First-principles data

According to r²SCAN, LaRh2Zn2B in P4/mmm has a Zn 3d electron count per atom (filled states) of 9.9, a mean energy of the filled zinc 3d states measured from the Fermi level of -7.30 eV, a B 2p electron count per atom (filled states) of 2.4 and a mean energy of the filled boron 2p states measured from the Fermi level of -3.93 eV.
According to r²SCAN, Cu3Cr8GeS16 in R3m has a Ge 4p electron count per atom (filled states) of 2.1, a S 3p electron count per atom (filled states) of 4.7 and a mean energy of the filled sulfur 3p states measured from the Fermi level of -3.60 eV.